DFT results

Cs2Li2PuO6 [No. 166]; r2SCAN shifted to the HSE06 gap with spin–orbit coupling; calculated onset above band gap: 0.09 eV; onset of direct absorption at 10 per μm: 3.97 eV; direct absorption at 589 nm: 0.00 per μm; efficiency of an ideal solar cell 0.5 μm thick by direct absorption: 14.3 %
Ba3Co2RuO9 [Cm]; r2SCAN+U shifted to the HSE06 gap; calculated onset above band gap: 0.07 eV; onset of direct absorption at 10 per μm: 2.86 eV; direct absorption at 589 nm: 0.00 per μm; efficiency of an ideal solar cell 0.5 μm thick by direct absorption: 8.6 %
Ca2CrO3(PO4) [Cm]; r2SCAN+U shifted to the HSE06 gap; calculated onset above band gap: 0.19 eV; onset of direct absorption at 10 per μm: 4.33 eV; direct absorption at 589 nm: 0.00 per μm; efficiency of an ideal solar cell 0.5 μm thick by direct absorption: 4.6 %
copper silver selenide [No. 8]; r2SCAN shifted to the HSE06 gap; calculated onset above band gap: 0.08 eV; onset of direct absorption at 10 per μm: 2.05 eV; direct absorption at 589 nm: 14 per μm; efficiency of an ideal solar cell 0.5 μm thick by direct absorption: 26.6 %